Calculated properties

| Compound | Symmetry | Method | Result |
|---|---|---|---|
| ordered Hf₀.₅Ti₀.₅O₂ | Pmn2₁ | PET-OMAD-S (machine-learned potential) | volume of the conventional unit cell (12 atoms) 111.4 Å³ |
| ReV | Imma | vdW-DF3-opt1 | volume of the conventional unit cell (8 atoms) 109.7 Å³ |